Task: estimate the PET-MAD-S 1.6 (machine-learned potential) result for stishovite (silica).
Answer: volume of the conventional unit cell 46.75 Å³, number of atoms in the cell 6 and volume per atom 7.792 Å³

Task: estimate the PET-OMAD-S (machine-learned potential) result for Zr2HfO6 [Immm, orthorhombic].
Answer: conventional cell volume 193.1 Å³, number of atoms in the cell 18 and volume per atom 10.73 Å³

Q: What does r²SCAN give for TlKSe2 [R-3m, rhombohedral]?
A: The cell volume V (hexagonal axes) is 347.9 Å³ and the number of atoms in the cell is 12.

Q: What does PET-OMat-S (machine-learned potential) give for Ni2PCl [P-4m2, tetragonal]?
A: The volume of the unit cell (4 atoms) is 62.81 Å³.

Task: estimate the GGA-PBEsol result for Al3YN4 [Pm-3m, cubic].
Answer: cell volume V (Z = 1) 82.57 Å³

Q: What does PET-MAD-S 1.6 (machine-learned potential) give for Ca2HgSn [I4/mmm]?
A: The conventional cell volume is 224.8 Å³, the number of formula units Z is 2 and the volume per atom is 28.10 Å³.

Task: estimate the non-SCC DFTB (tight binding) result for 57R-silicon carbide.
Answer: unit cell volume (hexagonal axes) 1202 Å³ and number of atoms in the cell 114

Q: What does GGA-PBEsol give for TiZr2O6 [Immm, orthorhombic]?
A: The volume of the conventional unit cell (Z = 2) is 185.1 Å³ and the volume per atom is 10.28 Å³.

Task: estimate the PET-OMat-S (machine-learned potential) result for Heusler InPd2Mg.
Answer: cell volume V (16 atoms) 273.6 Å³

Task: estimate the r²SCAN result for Sn4GaAg3Sr2 [P-4m2, tetragonal].
Answer: volume of the conventional unit cell 253.9 Å³ and number of formula units Z 1

Q: What does r²SCAN give for TiMn2Pt [P4/mmm]?
A: The unit cell volume is 59.12 Å³ and the number of atoms in the cell is 4.

Task: estimate the MACE-MPA-0 (machine-learned potential) result for Zn3LaSi [P4mm, tetragonal].
Answer: unit cell volume 95.88 Å³ and number of formula units Z 1